DFT results

## Be2 C2 Mo1 (No. 194), temperature: 300
Boltzmann equation in r²SCAN results
remark: without scattering by electrons
r2SCAN direction-averaged lattice thermal conductivity κ<sub>L</sub> at room temperature: 65.8 W/m·K
worst-direction phonon thermal conductivity k<sub>ph</sub> at room temperature (Boltzmann transport, r2SCAN): 42.47 W/m·K
κ<sub>ph</sub> anisotropy ratio (max/min, 300 K, r2SCAN-BTE): 1.82

## Al1 Cr4 (No. 166), temperature: 300
Boltzmann equation in r²SCAN results
remark: without scattering by spins
r2SCAN direction-averaged lattice thermal conductivity κ<sub>L</sub> at room temperature: 50.4 W/m·K
worst-direction phonon thermal conductivity k<sub>ph</sub> at room temperature (Boltzmann transport, r2SCAN): 48.74 W/m·K
κ<sub>ph</sub> anisotropy ratio (max/min, 300 K, r2SCAN-BTE): 1.05